Task: estimate the r²SCAN+rVV10 with HSE06 band edges result for Pnma Sr2Ge(100) on Pnma YFeO3(110).
Answer: VBM of Sr2Ge relative to YFeO3 2.46 eV and CBM of Sr2Ge relative to YFeO3 -0.38 eV

Task: estimate the r²SCAN+rVV10 with HSE06 band edges result for the Pnma YCrO3(100)/F-43m SiC(110) heterointerface.
Answer: VBM of YCrO3 relative to SiC -1.75 eV and CBM of YCrO3 relative to SiC 0.45 eV

Task: estimate the r²SCAN+rVV10 with HSE06 band edges result for P42/mnm MgF2(110) on C2/c Nb2O5(100).
Answer: VBM of MgF2 relative to Nb2O5 -2.08 eV and CBM of MgF2 relative to Nb2O5 3.45 eV

Task: estimate the r²SCAN+rVV10 with HSE06 band edges result for the F-43m ZnTe(110)/P4/nmm Ba2OTe(001) heterointerface.
Answer: VBM of ZnTe relative to Ba2OTe -0.03 eV and CBM of ZnTe relative to Ba2OTe -0.41 eV